1. amorphous Ag$_{0.11}$Sb$_{0.09}$Te$_{0.8}$: r²SCAN with HSE06's shift (remark: a learned potential made the glass) n (λ = 1550 nm) 5.285
2. amorphous Sn15As13Ge7Se65: r²SCAN with HSE06's shift (remark: a learned potential made the glass) n (λ = 1550 nm) 2.870